DFT results

Compound & Space group & Functional & Result & experiment \\
\hline
Heusler GaVCo2 & - & BEEF-vdW & Co spin moment 0.99 Bohr magnetons; V spin moment 0.13 Bohr magnetons & - \\
Heusler SnMnCo2 & - & r²SCAN & Co spin moment 1.06 Bohr magnetons; Mn spin moment 3.40 Bohr magnetons & ordered moment 0.75 μB (L2_1, for Co), ordered moment 3.6 μB (L2_1, for Mn) \\
CoCO3 & R-3c, No. 167 & RPBE & Co spin moment 2.53 Bohr magnetons & - \\